Simulation summary

Formula, Symmetry, Functional, Result
Ca3Hf2TaN6, C2/m, r2SCAN, average Bader volume of Ca 11.4 Å³; average Bader volume of Hf 10.7 Å³; average Bader volume of Ta 10.7 Å³; average Bader volume of N 14.2 Å³
Cd4S3Te, Amm2, PET-MAD-S 1.6 (machine-learned potential), lowest optical phonon frequency at Γ (imaginary shown as negative) 32.10 cm-1